Formula & Space group & Method & Result \\
\hline
NiRh4In5 & P4/mmm & r2SCAN & bare conduction-electron plasma energy E$_p$ 4.53 eV; minimum unscreened ħω_p over polarizations 4.47 eV; lowest volume plasmon energy E$_p$ 12.26 eV; plasmonic quality factor −ε$_1$/ε$_2$ at 633 nm 0.06; total solar absorptance of an opaque surface 44 %; luminous transmittance of a 10 nm thick film 34 % \\
Co$_4$Fe$_3$ & Cm & r2SCAN & Drude plasma frequency 6.96 eV; root-mean-square Fermi velocity 5.71 ×10⁵ m/s; resistivity–mean free path product (ρλ) 8.09 ×10⁻¹⁶ Ω m²; lowest free-carrier plasma energy 6.87 eV; maximum plasma frequency 7.10 eV; ρλ product along the best axis 7.49 ×10⁻¹⁶ Ω m² \\